- Cd₄Be₃S₆Se in No. 160: DFT-PBEsol unit cell volume (hexagonal axes) 857.8 Å³, number of atoms in the cell 42
- LaGe₂BiO₆ in No. 166: DFT-PBEsol conventional cell volume (hexagonal axes, 30 atoms) 561.4 Å³
- Rb₂AuAgSe₂ in No. 12: optB88-vdW conventional cell volume 432.5 Å³, number of atoms in the cell 12, volume per atom 36.04 Å³
- Sr2[B(OH)4](PO4) in I-4: DFT-r2SCAN cell volume 330.9 Å³, number of atoms in the cell 32, volume per atom 10.34 Å³
- Eu₄HfAl₁₅ in No. 166: PBE+U conventional cell volume (hexagonal axes) 1207 Å³, number of formula units Z 3
- Ga3AlP2As2 in P-4m2: SevenNet-l3i5 (machine-learned potential) unit cell volume 177.2 Å³, number of atoms in the cell 8
- B₂AsP in No. 26: DFT-HSE06 unit-cell volume (8 atoms) 100.0 Å³
- ZrCo₂P₂ in No. 139: MACE-MPA-0 (machine-learned potential) unit cell volume 126.7 Å³, number of formula units Z 2, volume per atom 12.67 Å³
- tetragonal Sr₂MgWO₆: DFT-r2SCAN cell volume V 247.2 Å³, number of atoms in the cell 20
- ScAgCd₂ in No. 225: DFT (LDA) volume of the unit cell (Z = 4) 287.8 Å³
- RbLaTiO₄ in No. 107: DFT-PBEsol volume of the unit cell (14 atoms) 227.0 Å³, volume per atom 16.21 Å³
- AlN in Fm-3m: revTPSS unit cell volume 66.71 Å³, number of formula units Z 4, volume per atom 8.339 Å³
- Te₇S₂ in No. 164: r²SCAN+rVV10 conventional cell volume (9 atoms) 271.7 Å³
- CsPrHgSe₃ in No. 63: r²SCAN+rVV10 unit cell volume (Z = 4) 782.2 Å³
- KNaH₂Te₂ in No. 6: WC conventional cell volume 156.7 Å³, number of formula units Z 1
- ZrV₂Ga₄ in No. 139: DFT-PBEsol unit cell volume 209.8 Å³, number of formula units Z 2, volume per atom 14.99 Å³
- SrPtGa in P213: DFT-r2SCAN unit cell volume (12 atoms) 301.3 Å³, volume per atom 25.11 Å³
- AlCu in P4/mmm: DFT-r2SCAN cell volume (2 atoms) 25.91 Å³
- MgBe2Se3 in Cc: DFT-HSE06 cell volume 475.7 Å³, number of atoms in the cell 24
- ZrAsTe in No. 129: r²SCAN+rVV10 unit cell volume (Z = 2) 133.9 Å³
- PdZrMoSe6 in Cm: rVV10 volume of the conventional unit cell 412.2 Å³, number of formula units Z 2, volume per atom 22.90 Å³
- CoNiSi in No. 31: PET-OMat-S (machine-learned potential) volume of the unit cell (Z = 4) 129.3 Å³, volume per atom 10.77 Å³
- Ag₂V₂O₇ in No. 12: DFT-r2SCAN volume of the unit cell 301.6 Å³, number of formula units Z 2
- MgV10Cu7 in Amm2: DFT-r2SCAN volume of the unit cell 470.5 Å³, number of formula units Z 2